Computed values

We ran DFT (r2SCAN) on Au$_{13}$Ag$_{3}$ [Amm2, #38] and found that its DOS at the Fermi level is 0.24 per eV per atom.
When negative charge carriers (e⁻) in scheelite-type potassium perrhenate is calculated with HSE06 + spin-orbit coupling, the (S²σ/τ)_max at T = 300 K is 5.9 ×10¹⁰ W/(m K² s), the (S²σ/τ)_max at T = 600 K is 11 ×10¹⁰ W/(m K² s) and the (S²σ/τ)_max at T = 900 K is 13 ×10¹⁰ W/(m K² s).
When AlNaPo$_{2}$ [I4/mcm, #140] is calculated with r2SCAN+rVV10, the valence-band separation E$_{v1}$ − E$_{v2}$ is 0.10 eV.
When the (0001) facet of Pt$_{3}$Zr$_{5}$ [P6$_{3}$/mcm, #193] is calculated with DFT (r2SCAN), the specific surface energy is 1.7 J/m^2.
We ran DFT (r2SCAN) on silicon disulfide (SiS$_{2}$) [Pna2$_{1}$, #33] (T = 600 K) and found that its κ$_{lat}$ is 3.3 W/(m K), its κ$_{L}$ (isotopically pure) is 3.3 W/(m K), its polycrystalline lattice thermal conductivity (100 nm grain size) is 2.5 W/(m K), its lattice thermal diffusivity is 1.8 mm²/s, its ρc_v is 1.77 MJ/(m³ K) and its heat-capacity-weighted relative anharmonic linewidth (% of phonon frequency) is 2.1.
When Lu2Sc6CrN9 [R-3] is calculated with hybrid DFT (HSE06), the formation energy is -1.8 eV atom⁻¹.
When Ir$_{2}$O$_{5}$ [C2/c, #15] is calculated with DFT (r2SCAN), the elastic modulus c$_{46}$ is -13.0 GPa.
We ran DFT (r2SCAN) on Gd$_{3}$Si$_{2}$O$_{8}$Br [Pnma, #62] and found that its computed E$_{gap}$ is 3.8 eV.
When PbLa$_{2}$Se [I4$_{1}$/amd, #141] is calculated with r2SCAN+rVV10, the V$_{zz}$ at the Se nucleus is -0.45 ×10²¹ V/m² and the Se-site field-gradient asymmetry parameter is 0.00.
We ran DFT (r2SCAN) on CuCo$_{3}$LaC [P6/mmm, #191] and found that its shear modulus G is 75.7 GPa and its Young's modulus (Y) is 195 GPa.
When Zn$_{2}$PtBa$_{2}$ [C2/m, #12] is calculated with DFT (r2SCAN), the elastic modulus c$_{44}$ is 14.5 GPa, the elastic modulus c$_{55}$ is 15.8 GPa, the elastic modulus c$_{66}$ is 13.1 GPa, the elastic modulus c$_{15}$ is -3.5 GPa, the elastic modulus c$_{25}$ is -2.2 GPa and the elastic modulus c$_{35}$ is -6.4 GPa.
When ZnCaO$_{2}$ [P3$_{1}$21, #152] is calculated with DFT (r2SCAN), the computed E$_{gap}$ is 2.9 eV.
We ran DFT (r2SCAN) on FeMn$_{2}$Ge [P4/mmm, #123] and found that its magnetic moment is 0.0 μB per atom.
We ran DFT (PBEsol) on mercury selenide (HgSe) [P3$_{2}$21, #154] and found that its lowest ω$_{opt}$(Γ) (< 0 if imaginary) is 26.44 cm⁻¹.
When FeCaSiO$_{5}$ [C2/c, #15] is calculated with r2SCAN+U, the separation of the two highest valence bands in the VBM spin channel is 0.01 eV.
We ran DFT (r2SCAN) on Mo$_{2}$Y$_{2}$Ge$_{2}$C [C2/m, #12] and found that its shear modulus G is 73.1 GPa, its Young's modulus (Y) is 186 GPa, its ν is 0.27, its calculated density is 6.91 g/cm^3, its hydrostatic bulk modulus is 136 GPa and its A^U is 0.60.
We ran r2SCAN+rVV10 on C$_{10}$H$_{22}$MgN$_{4}$O$_{16}$P$_{4}$ [P$\bar{1}$, #2] and found that its N 2p orbital occupancy per atom is 3.4, its centroid of the occupied N 2p PDOS (E$_{VBM}$ = 0) is -6.18 eV, its H 1s orbital occupancy per atom is 0.5, its centroid of the occupied H 1s PDOS (E$_{VBM}$ = 0) is -6.79 eV, its C 2p orbital occupancy per atom is 2.8 and its centroid of the occupied C 2p PDOS (E$_{VBM}$ = 0) is -5.20 eV.
We ran DFT (r2SCAN) on the (101) facet of CoGdSi$_{3}$ [I4mm, #107] (Si termination above Si and Co and, on the other side, Gd termination above Si) and found that its γ$_{avg}$ is 1.55 J/m^2 and its mean tensile surface stress averaged over in-plane directions is 1.7 N/m.
We ran optPBE-vdW on Ti$_{2}$Mg$_{2}$BaO$_{7}$ [Cmm2, #35] (remark: doubtful: it includes the strain energy of another functional's geometry) and found that its formation energy is -3.2 eV atom⁻¹.
We ran MACE-MPA-0 (machine-learned potential) on Ce2N2Cl5 [Cmmm] (at 2 GPa) and found that its volume per atom is 28 Å³/atom.
When cubic SrF$_{2}$ (110)/cubic BaSnO$_{3}$ (100), coincidence cell 4 is calculated with r2SCAN+rVV10, the work of interfacial separation is 0.974 J/m^2, the closest atomic contact across the interface is 2.13 angstrom and the interface dipole barrier is -1.05 eV.
When L12 TaIr3 [Pm-3m] is calculated with DFT (r2SCAN), the N(E) within ~0.2 eV of E$_{F}$ is 0.315 states/eV per atom, the average Fermi velocity is 6.595 10⁵ m/s, the direction-averaged ω$_{p}$ is 5.384 eV and the ρ$_{0λ}$ averaged over transport directions is 13.78 10⁻¹⁶ Ω m².
We ran DFT (r2SCAN) on Co3Ni [I4/mmm] and found that its computed E$_{gap}$ is 0.0 eV.
We ran DFT (r2SCAN) on AgP$_{2}$O$_{6}$ [Cmcm, #63] and found that its mean Ag Bader volume is 15.5 Å3, its mean P Bader volume is 2.8 Å3 and its mean O Bader volume is 14.8 Å3.